DFT results

Ba3MgSb2O9 (P63/mmc), Ba vacancy, site 4f at 1/3 2/3 0.09
functional: r²SCAN with HSE06 band edges
zero phonon line (electron capture at charge -1): 3.68 eV
relaxation energy (electron capture at charge -1): 1.21 eV
mean phonon energy (electron capture at charge -1): 50 meV
lower bound on the Huang Rhys factor (electron capture at charge -1): 24.5
classical barrier to nonradiative capture (electron capture at charge -1): 1.25 eV
emission peak if radiative (electron capture at charge -1): 2.46 eV

4H-SiC (P63mc), Fe on C's site, site 2a at 0 0 0.19
functional: r²SCAN with HSE06 band edges
zero phonon line (hole capture at charge 0): 1.74 eV
relaxation energy (hole capture at charge 0): 0.46 eV
mean phonon energy (hole capture at charge 0): 73 meV
lower bound on the Huang Rhys factor (hole capture at charge 0): 6.3
classical barrier to nonradiative capture (hole capture at charge 0): 0.91 eV
emission peak if radiative (hole capture at charge 0): 1.28 eV